Q: What does HSE06 give for a neutral Sn-on-Ca antisite (8-fold site) in Ca₂S₄Sn (space group #40) (28-atom host supercell)?
A: The average nearest-neighbor outward relaxation at the defect site is 0.040 Å and the largest host-atom relaxation distance is 0.253 Å.

Task: estimate the r2SCAN result for a neutral La monovacancy (next to 3 Rh) in CoLa₈Rh₃ (space group #166) (24-atom host supercell).
Answer: average nearest-neighbor outward relaxation at the defect site -0.333 Å and largest host-atom relaxation distance 0.389 Å